Calculated properties

Mg2Ni2Ta2O9 (P-3c1), at 300 K / r2SCAN+U / κ_lat (a axis) 7.9 W m-1 K-1 / lattice thermal conductivity κl in the b direction 7.9 W m-1 K-1 / lattice thermal conductivity along [001] 8.4 W m-1 K-1
AlGe2NdO7 (P2_1/c), T = 300 K / DFT (r2SCAN) / lattice contribution to the thermal conductivity 6.2 W m-1 K-1 / lattice contribution to thermal conductivity in the isotopically pure limit 6.2 W m-1 K-1 / κ_lat (grain size 100 nm) 3.8 W m-1 K-1 / phononic thermal diffusivity 2.5 mm²/s / CV 2.43 MJ/(m³ K) / specific-heat-weighted anharmonic phonon linewidth in percent of frequency 1.4
tantalum vanadium oxide (TaVO4) (P2_1/c), T = 300 K / r2SCAN+U / κ_lat (a axis) 9.4 W m-1 K-1 / lattice thermal conductivity κl in the b direction 11 W m-1 K-1 / lattice thermal conductivity along [001] 15 W m-1 K-1
Ba2C4N4O4 (P-1), T = 300 K / DFT (r2SCAN) / κ_lat (a axis) 1.1 W m-1 K-1
CaYBiSe4 (P2/m), at 600 K / r2SCAN+rVV10 / lattice contribution to the thermal conductivity 1.7 W m-1 K-1 / lattice contribution to thermal conductivity in the isotopically pure limit 1.7 W m-1 K-1 / κ_lat (grain size 100 nm) 1.3 W m-1 K-1 / phononic thermal diffusivity 1.1 mm²/s / CV 1.45 MJ/(m³ K) / specific-heat-weighted anharmonic phonon linewidth in percent of frequency 4.0
Cu2Ga2S3Te (C2), T = 600 K / DFT (r2SCAN) / lattice contribution to the thermal conductivity 3.5 W m-1 K-1 / lattice contribution to thermal conductivity in the isotopically pure limit 3.5 W m-1 K-1 / κ_lat (grain size 100 nm) 2.0 W m-1 K-1 / phononic thermal diffusivity 1.8 mm²/s / CV 1.97 MJ/(m³ K) / specific-heat-weighted anharmonic phonon linewidth in percent of frequency 6.5
strontium ruthenium vanadium oxide (SrRuVO6) (P3), T = 300 K / DFT (r2SCAN) / lattice contribution to the thermal conductivity 4.5 W m-1 K-1 / lattice contribution to thermal conductivity in the isotopically pure limit 4.5 W m-1 K-1 / κ_lat (grain size 100 nm) 3.4 W m-1 K-1 / phononic thermal diffusivity 1.9 mm²/s / CV 2.35 MJ/(m³ K) / specific-heat-weighted anharmonic phonon linewidth in percent of frequency 2.8
Pd5Al3 (Pbam), at 600 K / DFT (r2SCAN) (remark: metallic, and in good metals electrons carry most of the heat; by r2SCAN, their part is 33 W/(m K) at 300 K; the lattice part leaves out scattering by electrons, so may be too high) / lattice contribution to the thermal conductivity 1.5 W m-1 K-1 / lattice contribution to thermal conductivity in the isotopically pure limit 1.5 W m-1 K-1 / κ_lat (grain size 100 nm) 1.4 W m-1 K-1 / phononic thermal diffusivity 0.54 mm²/s / CV 2.85 MJ/(m³ K) / specific-heat-weighted anharmonic phonon linewidth in percent of frequency 5.5
CaAsP (Pm), at 300 K / DFT (r2SCAN) / lattice contribution to the thermal conductivity 4.2 W m-1 K-1 / lattice contribution to thermal conductivity in the isotopically pure limit 4.3 W m-1 K-1 / κ_lat (grain size 100 nm) 2.9 W m-1 K-1 / phononic thermal diffusivity 2.4 mm²/s / CV 1.76 MJ/(m³ K) / specific-heat-weighted anharmonic phonon linewidth in percent of frequency 1.7
As2Ba2Mg2O (C2/m), T = 300 K / DFT (r2SCAN) / lattice contribution to the thermal conductivity 2.0 W m-1 K-1 / lattice contribution to thermal conductivity in the isotopically pure limit 2.0 W m-1 K-1 / κ_lat (grain size 100 nm) 1.4 W m-1 K-1 / phononic thermal diffusivity 1.3 mm²/s / CV 1.57 MJ/(m³ K) / specific-heat-weighted anharmonic phonon linewidth in percent of frequency 3.1
As4ClFrO6 (P6/mmm), T = 300 K / r2SCAN+rVV10 / κ_lat (a axis) 4.3 W m-1 K-1 / lattice thermal conductivity κl in the b direction 4.3 W m-1 K-1 / lattice thermal conductivity along [001] 0.55 W m-1 K-1
SrCuScS3 (Cmcm), at 300 K / DFT (r2SCAN) / κ_lat (a axis) 4.0 W m-1 K-1 / lattice thermal conductivity κl in the b direction 2.1 W m-1 K-1 / lattice thermal conductivity along [001] 2.2 W m-1 K-1
InIrO4 (P2/c), at 600 K / DFT (r2SCAN) / lattice contribution to the thermal conductivity 6.2 W m-1 K-1 / lattice contribution to thermal conductivity in the isotopically pure limit 6.2 W m-1 K-1 / κ_lat (grain size 100 nm) 4.5 W m-1 K-1 / phononic thermal diffusivity 1.9 mm²/s / CV 3.26 MJ/(m³ K) / specific-heat-weighted anharmonic phonon linewidth in percent of frequency 2.6
NiAs-type IrSn, T = 600 K / DFT (r2SCAN) (remark: metallic, and in good metals electrons carry most of the heat; by r2SCAN, their part is 75 W/(m K) at 300 K; the lattice part leaves out scattering by electrons, so may be too high) / κ_lat (a axis) 2.5 W m-1 K-1 / lattice thermal conductivity κl in the b direction 2.5 W m-1 K-1 / lattice thermal conductivity along [001] 4.9 W m-1 K-1
Li7VN4 (P42/nmc), at 600 K / DFT (r2SCAN) / κ_lat (a axis) 2.9 W m-1 K-1 / lattice thermal conductivity κl in the b direction 2.9 W m-1 K-1 / lattice thermal conductivity along [001] 3.7 W m-1 K-1
zinc nickel oxide (ZnNi4O5) (Immm), T = 600 K / r2SCAN+U / κ_lat (a axis) 11 W m-1 K-1 / lattice thermal conductivity κl in the b direction 10 W m-1 K-1 / lattice thermal conductivity along [001] 9.4 W m-1 K-1
Al3NbO14Si2Sr3 (P321), T = 600 K / DFT (r2SCAN) / lattice contribution to the thermal conductivity 1.8 W m-1 K-1 / lattice contribution to thermal conductivity in the isotopically pure limit 1.8 W m-1 K-1 / κ_lat (grain size 100 nm) 1.7 W m-1 K-1 / phononic thermal diffusivity 0.61 mm²/s / CV 2.89 MJ/(m³ K) / specific-heat-weighted anharmonic phonon linewidth in percent of frequency 4.6
rhombohedral ErFO, T = 300 K / DFT (r2SCAN) / lattice contribution to the thermal conductivity 6.5 W m-1 K-1 / lattice contribution to thermal conductivity in the isotopically pure limit 6.5 W m-1 K-1 / κ_lat (grain size 100 nm) 4.6 W m-1 K-1 / phononic thermal diffusivity 2.4 mm²/s / CV 2.72 MJ/(m³ K) / specific-heat-weighted anharmonic phonon linewidth in percent of frequency 3.0
B2Co2O5 (P-1), T = 300 K / r2SCAN+U / κ_lat (a axis) 6.5 W m-1 K-1 / lattice thermal conductivity κl in the b direction 5.3 W m-1 K-1 / lattice thermal conductivity along [001] 5.6 W m-1 K-1
CaFS2Sn (P4/nmm), T = 600 K / r2SCAN+rVV10 (remark: metallic, and in good metals electrons carry most of the heat; the lattice part leaves out scattering by electrons, so may be too high) / κ_lat (a axis) 2.9 W m-1 K-1 / lattice thermal conductivity κl in the b direction 2.9 W m-1 K-1
sodium zinc sulfide (Na2ZnS2) (Ibam), T = 300 K / DFT (r2SCAN) / κ_lat (a axis) 1.7 W m-1 K-1 / lattice thermal conductivity κl in the b direction 1.2 W m-1 K-1 / lattice thermal conductivity along [001] 1.2 W m-1 K-1
lanthanum manganese gallium selenide (La3MnGaSe7) (P6_3), T = 600 K / r2SCAN+rVV10 / lattice contribution to the thermal conductivity 0.71 W m-1 K-1 / lattice contribution to thermal conductivity in the isotopically pure limit 0.71 W m-1 K-1 / κ_lat (grain size 100 nm) 0.62 W m-1 K-1 / phononic thermal diffusivity 0.44 mm²/s / CV 1.60 MJ/(m³ K) / specific-heat-weighted anharmonic phonon linewidth in percent of frequency 5.1
calcium manganese tungsten nitride (Ca2MnWN4) (Pmn2_1), T = 300 K / DFT (r2SCAN) / lattice contribution to the thermal conductivity 9.0 W m-1 K-1 / lattice contribution to thermal conductivity in the isotopically pure limit 9.0 W m-1 K-1 / κ_lat (grain size 100 nm) 5.4 W m-1 K-1 / phononic thermal diffusivity 4.3 mm²/s / CV 2.09 MJ/(m³ K) / specific-heat-weighted anharmonic phonon linewidth in percent of frequency 1.8
ErISe (Pmmn), T = 600 K / r2SCAN+rVV10 / lattice contribution to the thermal conductivity 1.2 W m-1 K-1 / lattice contribution to thermal conductivity in the isotopically pure limit 1.2 W m-1 K-1 / κ_lat (grain size 100 nm) 1.0 W m-1 K-1 / phononic thermal diffusivity 1.0 mm²/s / CV 1.21 MJ/(m³ K) / specific-heat-weighted anharmonic phonon linewidth in percent of frequency 3.5